Computed values

r2SCAN and r2SCAN+rVV10 predicts that TlCl2 [I41/a, #88] has a total (electronic + ionic) dielectric constant of 11.9. r2SCAN+U and HSE06 gives Cu2Mn(AsO4)2 [P-1, #2] a total (electronic + ionic) dielectric constant of 17.4. r2SCAN+U and HSE06 gives YMnTeO6 [C2/c, #15] a total (electronic + ionic) dielectric constant of 13.5. DFT (PBEsol) gives rock salt PbTe a total (electronic + ionic) dielectric constant of 193.0. In the lab, it shows a static permittivity of 428 (298 K).